According to r²SCAN, MgCdRh2Ge (Cm, monoclinic) has a unit cell volume of 172.3 Å³, a number of atoms in the cell of 10 and a volume per atom of 17.23 Å³.

At the r²SCAN level, NiPd2Sn8 (P-1, triclinic) shows a unit cell volume of 261.2 Å³ and a number of formula units Z of 1.

According to PET-OMat-S (machine-learned potential), Zr2PtNi (P21/m) has a unit cell volume (8 atoms) of 144.9 Å³.

According to r²SCAN, Zr2V3Co (Amm2, orthorhombic) has a unit cell volume (24 atoms) of 379.7 Å³ and a volume per atom of 15.82 Å³.